First-principles data

| formula | space group | method | result |
|---|---|---|---|
| Sc4Ni2PdCu | R-3m | r2SCAN | number of 3d electrons per copper atom in filled states 9.7; occupied Cu 3d band centre relative to EF -3.51 eV |
| RbC2O2 | C2/m | r2SCAN | number of 4p electrons per rubidium atom in filled states 6.0; Rb 4p-band center vs. VBM (occupied states) -10.30 eV; number of 2p electrons per carbon atom in filled states 2.2; C 2p-band center vs. VBM (occupied states) -6.29 eV; number of 2p electrons per oxygen atom in filled states 4.8; O 2p-band center vs. VBM (occupied states) -4.30 eV |
| C7H8MnO7 | P3221 | r²SCAN+rVV10 | number of 3d electrons per manganese atom in filled states 5.2; Mn 3d-band center vs. VBM (occupied states) -1.83 eV; number of 1s electrons per hydrogen atom in filled states 0.4; H 1s-band center vs. VBM (occupied states) -8.34 eV; number of 2p electrons per carbon atom in filled states 2.3; C 2p-band center vs. VBM (occupied states) -6.07 eV |
| Cs2NaSb | P63/mmc | r²SCAN+rVV10 | number of 5p electrons per cesium atom in filled states 6.0; Cs 5p-band center vs. VBM (occupied states) -9.57 eV; number of 5s electrons per antimony atom in filled states 1.8; Sb 5s-band center vs. VBM (occupied states) -7.15 eV; number of 5p electrons per antimony atom in filled states 4.7; Sb 5p-band center vs. VBM (occupied states) -0.35 eV |
| Cs4La3CeTe8 | R-3m | r²SCAN+rVV10 | number of 5p electrons per cesium atom in filled states 6.0; Cs 5p-band center vs. VBM (occupied states) -9.02 eV; number of 5d electrons per lanthanum atom in filled states 1.8; number of 4f electrons per lanthanum atom in filled states 0.2; La 4f-band center vs. VBM (occupied states) -1.42 eV; number of 5d electrons per cerium atom in filled states 1.7 |
| Cr4Pt15Cu | P4/mmm | r2SCAN | number of 3d electrons per chromium atom in filled states 4.9; occupied Cr 3d band centre relative to EF -2.23 eV; number of 5d electrons per platinum atom in filled states 9.0; occupied Pt 5d band centre relative to EF -3.62 eV; number of 3d electrons per copper atom in filled states 9.7; occupied Cu 3d band centre relative to EF -2.24 eV |
| V(SO4)F | P-1 | r²SCAN+U | number of 3d electrons per vanadium atom in filled states 3.0; V 3d-band center vs. VBM (occupied states) -2.44 eV; number of 3p electrons per sulfur atom in filled states 1.2; S 3p-band center vs. VBM (occupied states) -7.90 eV; number of 2p electrons per oxygen atom in filled states 4.9; O 2p-band center vs. VBM (occupied states) -4.58 eV |
| Mg3Pt3Ga2 | P63/mcm | r2SCAN | number of 5d electrons per platinum atom in filled states 9.3; occupied Pt 5d band centre relative to EF -3.46 eV; number of 4s electrons per gallium atom in filled states 1.2; occupied Ga 4s band centre relative to EF -7.29 eV; number of 4p electrons per gallium atom in filled states 2.5; occupied Ga 4p band centre relative to EF -4.44 eV |
| La6Ni3Sn14 | Pmm2 | r2SCAN | number of 5s electrons per tin atom in filled states 1.4; occupied Sn 5s band centre relative to EF -7.33 eV; number of 5p electrons per tin atom in filled states 2.6; occupied Sn 5p band centre relative to EF -2.68 eV |
| HfPoSe4 | P2/m | r²SCAN+rVV10 | number of 5d electrons per hafnium atom in filled states 2.6; number of 6p electrons per polonium atom in filled states 3.0; number of 4p electrons per selenium atom in filled states 4.5; Se 4p-band center vs. VBM (occupied states) -2.29 eV |
| Sr2SnSe3F2 | Pnma | r2SCAN | number of 2p electrons per fluorine atom in filled states 5.8; F 2p-band center vs. VBM (occupied states) -4.32 eV |
| KBa4Ti5O14F | P4/mmm | r2SCAN | number of 3p electrons per potassium atom in filled states 6.0; K 3p-band center vs. VBM (occupied states) -11.49 eV; number of 5p electrons per barium atom in filled states 5.9; Ba 5p-band center vs. VBM (occupied states) -10.56 eV; number of 3d electrons per titanium atom in filled states 2.0; Ti 3d-band center vs. VBM (occupied states) -3.54 eV |
| C13H17BO3 | P-1 | r²SCAN+rVV10 | number of 2p electrons per oxygen atom in filled states 4.6; O 2p-band center vs. VBM (occupied states) -3.60 eV |
| La2Rh3Ga5 | Ibam | r2SCAN | number of 4s electrons per gallium atom in filled states 1.1; occupied Ga 4s band centre relative to EF -6.47 eV; number of 4p electrons per gallium atom in filled states 2.1; occupied Ga 4p band centre relative to EF -2.93 eV |
| Sr3Ge2B6O16 | P-1 | r2SCAN | number of 4s electrons per germanium atom in filled states 0.6; Ge 4s-band center vs. VBM (occupied states) -8.04 eV; number of 4p electrons per germanium atom in filled states 1.0; Ge 4p-band center vs. VBM (occupied states) -4.75 eV; number of 2p electrons per boron atom in filled states 1.1; B 2p-band center vs. VBM (occupied states) -5.10 eV |
| Zr2GeAs3 | P-4m2 | r2SCAN | number of 4d electrons per zirconium atom in filled states 3.0; occupied Zr 4d band centre relative to EF -2.61 eV; number of 4s electrons per germanium atom in filled states 1.4; occupied Ge 4s band centre relative to EF -8.49 eV; number of 4p electrons per germanium atom in filled states 2.7; number of 4s electrons per arsenic atom in filled states 1.6 |